| compound | symmetry | method | unit-cell volume (Z = 2) [Å³] |
|---|---|---|---|
| LuScMn2Ru2Si4 | C222 | HSE06 | 314.8 |